Calculated properties

Formula  Symmetry  Functional  Superconducting temperature at other mu star (0.10) [K]  Superconducting temperature at other mu star (0.16) [K]
NiCu3  Pmmm  r2SCAN  0.00  0.00
tetragonal CoNiSi$_{4}$  P4/mmm  r2SCAN  0.00  0.00
tetragonal Pd$_{2}$CuZn$_{3}$  P4/mmm  r2SCAN  0.00  0.00
Y2Ga2Te  R-3m  PBEsol + SOC  0.00  0.00
tetragonal ZrH$_{2}$  -  r2SCAN  0.00  0.00
YRh2Si2  I4/mmm  r2SCAN  0.35  0.00
cubic VW$_{2}$Mo  F-43m  r2SCAN  0.00  0.00
Ti$_{2}$ZnN MAX phase  -  r2SCAN  1.4  0.34
rhombohedral YB  R-3m  r2SCAN  5.9  2.8
CaZnSn  P63mc  PBEsol + SOC  0.00  0.00
Cu3Au-type Ni$_{3}$Sn  -  r2SCAN  0.00  0.00
hexagonal Nb$_{3}$AsTe$_{3}$  P6$_{3}$/m  PBEsol + SOC  0.00  0.00
tetragonal BaPdSn$_{3}$  I4mm  PBEsol + SOC  0.13  0.00
cubic Mg$_{6}$Cu$_{16}$Si$_{7}$  Fm-3m  r2SCAN  0.00  0.00
tetragonal BaPtSn$_{3}$  I4mm  PBEsol + SOC  0.00  0.00
orthorhombic CaRhIn$_{4}$  Pmma  r2SCAN  0.00  0.00